DFT results

CdGeCO (R3m) by PBEsol => volume of the unit cell (hexagonal axes) 180.4 Å³, number of atoms in the cell 12